Computed values

Within DFT (PBE), Al3GaO6 [R3] is found to have a cell volume (hexagonal axes) of 273.1 Å³ and a number of formula units Z of 3.

Within r²SCAN+U, orthorhombic Cl4Gd3O4U [Pmm2] is found to have a cell volume (12 atoms) of 214.6 Å³.

orthorhombic As2CrTi [Pmc21] was studied in r2SCAN meta-GGA (remark: doubtful), where its cell volume (Z = 2) equals 139.0 Å³ and its volume per atom equals 17.37 Å³.

orthorhombic CoFeNi [Pnma] was studied in PET-OMat-S (machine-learned potential), where its cell volume equals 128.2 Å³ and its number of atoms in the cell equals 12.

rhombohedral CN4Ta5 [R-3m] was studied in MACE-MPA-0 (machine-learned potential), where its cell volume (hexagonal axes) equals 331.4 Å³ and its number of atoms in the cell equals 30.

MgSi2O5 [Cmcm] was studied in HSE06 hybrid DFT, where its cell volume (Z = 4) equals 302.5 Å³.

orthorhombic Co2CuTi2 [Immm] was studied in PET-OMat-S (machine-learned potential), where its cell volume equals 133.9 Å³ and its number of atoms in the cell equals 10.

orthorhombic CaCrF7Sr [Pnma] was studied in r²SCAN+U, where its cell volume equals 570.4 Å³ and its number of formula units Z equals 4.

rhombohedral Rh3Ti4 [R-3] was studied in r2SCAN meta-GGA, where its cell volume (hexagonal axes) equals 622.4 Å³ and its number of formula units Z equals 6.

trigonal MnO6PdTe [P312] was studied in r²SCAN+U, where its cell volume (9 atoms) equals 101.9 Å³ and its volume per atom equals 11.32 Å³.

rhombohedral AsBaCo2O8P [R3] was studied in DFT (PBE), where its cell volume (hexagonal axes, 39 atoms) equals 509.5 Å³.

Within HSE06+D3(BJ), triclinic AsFS2Se3 [P1] is found to have a cell volume (7 atoms) of 167.1 Å³ and a volume per atom of 23.87 Å³.

Within revTPSS, B20 CrSi is found to have a cell volume of 94.56 Å³ and a number of atoms in the cell of 8.

tetragonal Al3Au3Ni2 [P4mm] was studied in DFT (PBEsol), where its cell volume (8 atoms) equals 115.1 Å³.

Within r2SCAN meta-GGA, tetragonal CsCu4P2Pd2 [P4/mmm] is found to have a cell volume (9 atoms) of 169.7 Å³ and a volume per atom of 18.86 Å³.

ZnRu2B2 [P4/mbm] was studied in HSE06 hybrid DFT, where its cell volume equals 101.6 Å³ and its number of formula units Z equals 2.